DFT results

* BaGeF6 (barium hexafluorogermanate) (space group R-3m), electron transport: r2SCAN + SOC highest power factor over relaxation time (300 K) 3.2 ×10¹⁰ W/(m K² s), highest power factor over relaxation time (600 K) 8.7 ×10¹⁰ W/(m K² s), highest power factor over relaxation time (900 K) 15 ×10¹⁰ W/(m K² s)
* Ti2HfN4 (space group Cmcm), p-type carriers: r2SCAN + SOC (remark: The undoped crystal's own electrons and holes change the coefficient by 10 μV/K or more up to 10²¹ per cm³ at 300 K, up to 10²¹ at 600 K and up to 10²¹ at 900 K, and the second set's often at heavier doping and lower temperature too. Those values hang on the overlap, and on giving electrons and holes the same relaxation time. r2SCAN can close a real gap. HSE06 gives these bands no gap) highest power factor over relaxation time (300 K) 0.78 ×10¹⁰ W/(m K² s), highest power factor over relaxation time (600 K) 4.3 ×10¹⁰ W/(m K² s), highest power factor over relaxation time (900 K) 8.5 ×10¹⁰ W/(m K² s)
* Pt2AgS4 (space group P2/m), electron transport: r2SCAN + SOC (remark: The undoped crystal's own electrons and holes change the coefficient by 10 μV/K or more up to 10¹⁸ per cm³ at 600 K and up to 10¹⁹ at 900 K, and the second set's often at heavier doping and lower temperature too. Those values hang on the gap, and on giving electrons and holes the same relaxation time. r2SCAN usually makes a gap too narrow. HSE06 gives these bands a gap of 1.12 eV) highest power factor over relaxation time (300 K) 7.1 ×10¹⁰ W/(m K² s), highest power factor over relaxation time (600 K) 24 ×10¹⁰ W/(m K² s), highest power factor over relaxation time (900 K) 41 ×10¹⁰ W/(m K² s)
* LuSBr (space group Pmmn), electron transport: r2SCAN + SOC highest power factor over relaxation time (300 K) 17 ×10¹⁰ W/(m K² s), highest power factor over relaxation time (600 K) 48 ×10¹⁰ W/(m K² s), highest power factor over relaxation time (900 K) 76 ×10¹⁰ W/(m K² s)
* In2SiTe (space group I-42d), electron transport: HSE06 + SOC highest power factor over relaxation time (300 K) 12 ×10¹⁰ W/(m K² s), highest power factor over relaxation time (600 K) 40 ×10¹⁰ W/(m K² s), highest power factor over relaxation time (900 K) 77 ×10¹⁰ W/(m K² s)
* AuAsTe (space group Pca21), electron transport: HSE06 + SOC highest power factor over relaxation time (300 K) 10 ×10¹⁰ W/(m K² s), highest power factor over relaxation time (600 K) 33 ×10¹⁰ W/(m K² s), highest power factor over relaxation time (900 K) 58 ×10¹⁰ W/(m K² s)
* BaWN3 (space group C2/m), electrons: r2SCAN + SOC (remark: The undoped crystal's own electrons and holes change the coefficient by 10 μV/K or more up to 10¹⁸ per cm³ at 900 K, and the second set's often at heavier doping and lower temperature too. Those values hang on the gap, and on giving electrons and holes the same relaxation time. r2SCAN usually makes a gap too narrow. HSE06 gives these bands a gap of 2.02 eV) highest power factor over relaxation time (300 K) 11 ×10¹⁰ W/(m K² s), highest power factor over relaxation time (600 K) 17 ×10¹⁰ W/(m K² s), highest power factor over relaxation time (900 K) 22 ×10¹⁰ W/(m K² s)
* Mg4Te3Se (space group P-4m2), electron transport: HSE06 + SOC highest power factor over relaxation time (with a coefficient of at least 100 microvolt per K, 600 K) 5.1 ×10¹⁰ W/(m K² s), highest power factor over relaxation time (with a coefficient of at least 100 microvolt per K, 900 K) 10 ×10¹⁰ W/(m K² s)
* BiZnBa2As (space group P21/m), electron transport: HSE06 + SOC highest power factor over relaxation time (300 K) 18 ×10¹⁰ W/(m K² s), highest power factor over relaxation time (600 K) 40 ×10¹⁰ W/(m K² s), highest power factor over relaxation time (900 K) 58 ×10¹⁰ W/(m K² s)
* beta-silver tetraiodomercurate, electron transport: r2SCAN + SOC highest power factor over relaxation time (with a coefficient of at least 100 microvolt per K, 300 K) 1.9 ×10¹⁰ W/(m K² s), highest power factor over relaxation time (with a coefficient of at least 100 microvolt per K, 600 K) 6.5 ×10¹⁰ W/(m K² s)
* BaMo2O12P2 (space group P21/c), electron transport: r2SCAN + SOC (remark: The electrons are so heavy that they may hop rather than move in bands, which the calculation assumes) highest power factor over relaxation time (300 K) 10 ×10¹⁰ W/(m K² s), highest power factor over relaxation time (600 K) 13 ×10¹⁰ W/(m K² s), highest power factor over relaxation time (900 K) 13 ×10¹⁰ W/(m K² s)
* 1T-ZrS2 (space group P-3m1), electrons: HSE06 + SOC highest power factor over relaxation time (300 K) 25 ×10¹⁰ W/(m K² s), highest power factor over relaxation time (600 K) 69 ×10¹⁰ W/(m K² s), highest power factor over relaxation time (900 K) 110 ×10¹⁰ W/(m K² s)
* CuBaSi2P3 (space group P21/m), electron transport: HSE06 + SOC highest power factor over relaxation time (300 K) 3.9 ×10¹⁰ W/(m K² s), highest power factor over relaxation time (600 K) 9.6 ×10¹⁰ W/(m K² s), highest power factor over relaxation time (900 K) 16 ×10¹⁰ W/(m K² s)
* Mg2InTaO6 (space group R3), holes: r2SCAN + SOC highest power factor over relaxation time (300 K) 27 ×10¹⁰ W/(m K² s), highest power factor over relaxation time (600 K) 37 ×10¹⁰ W/(m K² s), highest power factor over relaxation time (900 K) 37 ×10¹⁰ W/(m K² s)
* BaCaAs2O7 (space group P-1), electrons: r2SCAN + SOC highest power factor over relaxation time (300 K) 2.9 ×10¹⁰ W/(m K² s), highest power factor over relaxation time (600 K) 7.9 ×10¹⁰ W/(m K² s), highest power factor over relaxation time (900 K) 14 ×10¹⁰ W/(m K² s)
* NbY3O7 (space group C2221), p-type carriers: r2SCAN + SOC highest power factor over relaxation time (with a coefficient of at least 100 microvolt per K, 300 K) 6.5 ×10¹⁰ W/(m K² s)
* w-boron nitride, p-type carriers: r2SCAN + SOC highest power factor over relaxation time (300 K) 8.7 ×10¹⁰ W/(m K² s), highest power factor over relaxation time (600 K) 24 ×10¹⁰ W/(m K² s), highest power factor over relaxation time (900 K) 49 ×10¹⁰ W/(m K² s)
* Sn2O(CN2) (tin(II) oxide carbodiimide) (space group Pccn), p-type carriers: r2SCAN + SOC highest power factor over relaxation time (300 K) 3.4 ×10¹⁰ W/(m K² s), highest power factor over relaxation time (600 K) 9.2 ×10¹⁰ W/(m K² s), highest power factor over relaxation time (900 K) 16 ×10¹⁰ W/(m K² s)
* In3Sc2YSe6 (space group C2/m), electron transport: r2SCAN + SOC (remark: The undoped crystal's own electrons and holes change the coefficient by 10 μV/K or more up to 10¹⁹ per cm³ at 600 K and up to 10²⁰ at 900 K, and the second set's often at heavier doping and lower temperature too. Those values, of which some even have their sign reversed, hang on the gap, and on giving electrons and holes the same relaxation time. r2SCAN usually makes a gap too narrow) highest power factor over relaxation time (300 K) 24 ×10¹⁰ W/(m K² s), highest power factor over relaxation time (600 K) 44 ×10¹⁰ W/(m K² s), highest power factor over relaxation time (900 K) 57 ×10¹⁰ W/(m K² s)
* RhPS4 (space group P-1), holes: HSE06 + SOC highest power factor over relaxation time (300 K) 18 ×10¹⁰ W/(m K² s), highest power factor over relaxation time (600 K) 34 ×10¹⁰ W/(m K² s), highest power factor over relaxation time (900 K) 42 ×10¹⁰ W/(m K² s)
* K2Hg3Ge2S8 (space group C2), holes: r2SCAN + SOC highest power factor over relaxation time (300 K) 3.6 ×10¹⁰ W/(m K² s), highest power factor over relaxation time (600 K) 8.7 ×10¹⁰ W/(m K² s), highest power factor over relaxation time (900 K) 14 ×10¹⁰ W/(m K² s)
* MgBi2Se4 (space group R-3m), electron transport: HSE06 + SOC highest power factor over relaxation time (with a coefficient of at least 100 microvolt per K, 600 K) 4.9 ×10¹⁰ W/(m K² s), highest power factor over relaxation time (with a coefficient of at least 100 microvolt per K, 900 K) 8.0 ×10¹⁰ W/(m K² s)
* ThCu2K2S4 (space group C2/m), electron transport: r2SCAN + SOC (remark: The undoped crystal's own electrons and holes change the coefficient by 10 μV/K or more up to 10¹⁸ per cm³ at 900 K, and the second set's often at heavier doping and lower temperature too. Those values hang on the gap, and on giving electrons and holes the same relaxation time. r2SCAN usually makes a gap too narrow. HSE06 gives these bands a gap of 1.95 eV) highest power factor over relaxation time (300 K) 7.6 ×10¹⁰ W/(m K² s), highest power factor over relaxation time (600 K) 15 ×10¹⁰ W/(m K² s), highest power factor over relaxation time (900 K) 20 ×10¹⁰ W/(m K² s)
* Cr2AgYO8 (space group I-4), p-type carriers: r2SCAN + SOC (remark: The undoped crystal's own electrons and holes change the coefficient by 10 μV/K or more up to 10¹⁸ per cm³ at 900 K, and the second set's often at heavier doping and lower temperature too. Those values hang on the gap, and on giving electrons and holes the same relaxation time. r2SCAN usually makes a gap too narrow. HSE06 gives these bands a gap of 2.37 eV; The holes are so heavy that they may hop rather than move in bands, which the calculation assumes) highest power factor over relaxation time (300 K) 10 ×10¹⁰ W/(m K² s), highest power factor over relaxation time (600 K) 12 ×10¹⁰ W/(m K² s), highest power factor over relaxation time (900 K) 11 ×10¹⁰ W/(m K² s)
* CuYCaSe2S (space group Cmcm), p-type carriers: HSE06 + SOC highest power factor over relaxation time (300 K) 5.0 ×10¹⁰ W/(m K² s), highest power factor over relaxation time (600 K) 18 ×10¹⁰ W/(m K² s), highest power factor over relaxation time (900 K) 35 ×10¹⁰ W/(m K² s)
* Ga2SbP (space group I-42d), p-type carriers: HSE06 + SOC highest power factor over relaxation time (with a coefficient of at least 100 microvolt per K, 300 K) 6.0 ×10¹⁰ W/(m K² s), highest power factor over relaxation time (with a coefficient of at least 100 microvolt per K, 600 K) 23 ×10¹⁰ W/(m K² s)
* RbH2PO2 (rubidium hypophosphite) (space group Pnma), p-type carriers: HSE06 + SOC (remark: The holes are so heavy that they may hop rather than move in bands, which the calculation assumes) highest power factor over relaxation time (300 K) 14 ×10¹⁰ W/(m K² s), highest power factor over relaxation time (600 K) 15 ×10¹⁰ W/(m K² s), highest power factor over relaxation time (900 K) 14 ×10¹⁰ W/(m K² s)
* YBS3 (space group P21/c), electrons: HSE06 + SOC highest power factor over relaxation time (300 K) 11 ×10¹⁰ W/(m K² s), highest power factor over relaxation time (600 K) 23 ×10¹⁰ W/(m K² s), highest power factor over relaxation time (900 K) 28 ×10¹⁰ W/(m K² s)
* Zn2TeS (space group P-4m2), electron transport: r2SCAN + SOC highest power factor over relaxation time (with a coefficient of at least 100 microvolt per K, 900 K) 8.4 ×10¹⁰ W/(m K² s)
* SrBa3Ge2 (space group Ibam), p-type carriers: HSE06 + SOC highest power factor over relaxation time (with a coefficient of at least 100 microvolt per K, 300 K) 6.2 ×10¹⁰ W/(m K² s)
* CuYO3 (space group Pbcm), p-type carriers: r2SCAN + SOC (remark: The undoped crystal's own electrons and holes change the coefficient by 10 μV/K or more up to 10¹⁸ per cm³ at 900 K, and the second set's often at heavier doping and lower temperature too. Those values hang on the gap, and on giving electrons and holes the same relaxation time. r2SCAN usually makes a gap too narrow) highest power factor over relaxation time (300 K) 13 ×10¹⁰ W/(m K² s), highest power factor over relaxation time (600 K) 24 ×10¹⁰ W/(m K² s), highest power factor over relaxation time (900 K) 30 ×10¹⁰ W/(m K² s)
* Ti6Ba2O11N2 (space group Cm), p-type carriers: r2SCAN + SOC highest power factor over relaxation time (300 K) 14 ×10¹⁰ W/(m K² s), highest power factor over relaxation time (600 K) 18 ×10¹⁰ W/(m K² s), highest power factor over relaxation time (900 K) 20 ×10¹⁰ W/(m K² s)